- Ba2P2Se6 (space group No. 14): r²SCAN+rVV10 molar heat capacity at constant volume at 50 K 104 J/(mol K), molar heat capacity at constant volume at 100 K 167 J/(mol K), molar heat capacity at constant volume at 200 K 212 J/(mol K), molar heat capacity at constant volume at 298 K 229 J/(mol K), molar heat capacity at constant volume at 600 K 244 J/(mol K), molar heat capacity at constant volume at 1000 K 247 J/(mol K)